Simulation summary

M'-LuTaO4 (No. 13); r2SCAN; formation energy -3.5 eV/atom
CaHgO2 (No. 166); r2SCAN; formation energy -1.9 eV/atom
Hf3Nb2Ge3C (P63/mcm); r2SCAN+rVV10; formation energy -0.9 eV/atom
CsLaTiO4 (P4/nmm); PBE; formation energy -2.9 eV/atom
NaCuTe (No. 129); r2SCAN; formation energy -0.6 eV/atom
TmPt4Al (No. 139); PBEsol; formation energy -1.1 eV/atom
Zr5FeSn2 (I4/mcm); r2SCAN+rVV10; formation energy -0.5 eV/atom
Ta3VC4 (No. 139); r2SCAN; formation energy -0.6 eV/atom
PdO2 (P63mc); r2SCAN+rVV10; formation energy -0.5 eV/atom
Al3P2As (No. 119); r2SCAN; formation energy -0.7 eV/atom
CeZr2O6 (No. 71); r2SCAN+rVV10; formation energy -3.7 eV/atom
Sc2Se3 (Fddd); r2SCAN+rVV10; formation energy -2.0 eV/atom
Mo6ReRh (No. 200); r2SCAN; formation energy 0.0 eV/atom
KBH4 (P42/nmc); r2SCAN; formation energy -0.5 eV/atom [measured: KBH4 (Fm-3m): formation enthalpy = -227.4 kJ/mol (298 K)]
YCo3 (R-3m); r2SCAN; formation energy -0.1 eV/atom
Cs2NaAlF6 (No. 225); HSE06; formation energy -3.3 eV/atom
RbLiCd3S4 (No. 8); r2SCAN; formation energy -1.0 eV/atom
tetragonal PtO; r2SCAN; formation energy -0.4 eV/atom [measured: formation enthalpy = -71.6 kJ/mol (298 K)]
delta-MoN (P63mc); PBE; formation energy -0.4 eV/atom [measured: MoN (phase not stated): formation enthalpy = -70 kJ/mol]
fluorite-type LaH2; PBEsol; formation energy -0.7 eV/atom [measured: formation enthalpy = -49.6 kcal/mol (dissociation pressure)]
TaWSi (No. 156); PBEsol; formation energy 0.2 eV/atom
Ni6HgIn5 (Pmm2); r2SCAN+rVV10; formation energy -0.2 eV/atom
LiLa(CN2)2 (No. 11); r2SCAN; formation energy -0.9 eV/atom
Ga2SnAs2 (No. 44); r2SCAN; formation energy -0.3 eV/atom